Simulation summary

| compound | space group | functional | result |
|---|---|---|---|
| C6H3F5O3Se | P-1 | rVV10 | cell volume (Z = 2) 407.9 Å³; volume per atom 11.33 Å³ |
| BaMn2O4 | Pbcn | DFT-r2SCAN | cell volume 394.5 Å³; number of formula units Z 4; volume per atom 14.09 Å³ |
| Be2CdZn2Se5 | R3m | r²SCAN+SOC | cell volume (hexagonal axes, Z = 3) 647.6 Å³; volume per atom 21.59 Å³ |
| VZn | P4/nmm | DFT-PBEsol | cell volume 52.85 Å³; number of atoms in the cell 4; volume per atom 13.21 Å³ |
| Cu3TaS2Te2 | Cmm2 | DFT-r2SCAN | cell volume (16 atoms) 376.6 Å³ |
| K2MnF2Cl4 | I4/mmm | WC | cell volume 407.8 Å³; number of formula units Z 2 |
| Zr2TaInC2 | P6_3/mmc | DFT-r2SCAN | cell volume 188.5 Å³; number of formula units Z 2 |
| orthorhombic NbO(PO4) | - | DFT-r2SCAN | cell volume 409.4 Å³; number of formula units Z 4 |
| PH3 | Pnma | r²SCAN+D4 | cell volume 219.2 Å³; number of atoms in the cell 16; volume per atom 13.70 Å³ |
| NaFeF4 | R-3 | DFT-r2SCAN | cell volume (hexagonal axes) 708.5 Å³; number of atoms in the cell 54 |
| Sb6Te2Se | R-3m | r²SCAN+rVV10 | cell volume (hexagonal axes, 27 atoms) 870.2 Å³ |
| Al8CO4N4 | P6_3mc | DFT-r2SCAN | cell volume (34 atoms) 346.8 Å³; volume per atom 10.20 Å³ |
| In3Ga3P2As4 | Cm | DFT-PBEsol | cell volume (24 atoms) 587.9 Å³ |
| Pb3ZnS3Se | Pm | DFT-PBEsol | cell volume (Z = 1) 235.3 Å³ |
| rock-salt GaN | Fm-3m | DFT-PBEsol | cell volume 75.30 Å³; number of formula units Z 4 |
| Li2Ta3WO12 | Cmm2 | DFT-r2SCAN | cell volume (Z = 2) 411.5 Å³ |